DFT results

Task: estimate the DFT (r2SCAN) result for Y2Zr3Ga4 in P2_1/c.
Answer: magnon bandwidth W 337 meV